Calculated properties

- SmAlO₃ perovskite: PBEsol volume of the conventional unit cell 208.0 Å³, number of atoms in the cell 20
- WRu2Ir (space group Cmcm): rev-vdW-DF2 volume of the conventional unit cell 227.0 Å³, number of formula units Z 4, volume per atom 14.19 Å³
- Sb₂NbVO₁₀ (space group Pm, monoclinic): PET-MAD-S 1.6 (machine-learned potential) volume of the conventional unit cell (14 atoms) 204.7 Å³, volume per atom 14.62 Å³
- Ba₂Li₂CoO₂Se₂ (space group I4/mmm, tetragonal): PBEsol volume of the conventional unit cell (Z = 2) 326.1 Å³
- Hf3S (space group Cmcm): r²SCAN volume of the conventional unit cell 301.3 Å³, number of atoms in the cell 16
- Mn2Pd6Sn (space group P-1): r²SCAN volume of the conventional unit cell 139.0 Å³, number of formula units Z 1
- Ti₂Ni₄ZnAl (space group P-3m1, trigonal): r²SCAN volume of the conventional unit cell (8 atoms) 104.0 Å³
- Ag₂Cd₃Cl₈ (space group R-3m, rhombohedral): r2SCAN+rVV10 volume of the conventional unit cell (hexagonal axes, 39 atoms) 954.3 Å³
- GaAl6Sb7 (space group I-4m2): PET-OMat-S (machine-learned potential) volume of the conventional unit cell (Z = 2) 845.5 Å³, volume per atom 30.20 Å³
- GaInNSb (space group R3m, rhombohedral): rVV10 volume of the conventional unit cell (hexagonal axes, 12 atoms) 254.9 Å³
- Li (space group Im-3m, cubic): r²SCAN volume of the conventional unit cell (2 atoms) 42.04 Å³
- ordered LaCo₂Sb₁.₅As₀.₅ (space group Amm2, orthorhombic): PBEsol volume of the conventional unit cell 379.3 Å³, number of atoms in the cell 20
- Sn₆SSe₃Te₂ (space group Pmm2, orthorhombic): PBEsol volume of the conventional unit cell (Z = 1) 328.5 Å³, volume per atom 27.37 Å³
- B₂Al₂NP₃ (space group C2, monoclinic): HISS volume of the conventional unit cell (16 atoms) 209.7 Å³, volume per atom 13.10 Å³
- Ba₃TaO₆ (space group C2/m, monoclinic): LDA volume of the conventional unit cell (Z = 2) 332.3 Å³, volume per atom 16.62 Å³
- NiRhCo2 (space group R-3m): PBE volume of the conventional unit cell (hexagonal axes, Z = 3) 143.6 Å³